formula, symmetry, method, result
Ag3Ga2Zn3, "C2/m, #12", r²SCAN, convex hull distance ΔE_hull 87 meV atom⁻¹; cohesive energy (E_coh) 2.29 eV atom⁻¹; density of states at the Fermi energy 0.21 per eV per atom; band value of the electronic specific heat coefficient 3.92 mJ/(mol K²); calculated density 8.40 g/cm³
Ag3CrF7, Cm, r2SCAN+U, C_v(50 K) 77 J/(mol K); C_v(100 K) 144 J/(mol K); C_v(200 K) 214 J/(mol K); C_v(298 K) 242 J/(mol K); C_v(600 K) 265 J/(mol K); C_v(1000 K) 271 J/(mol K)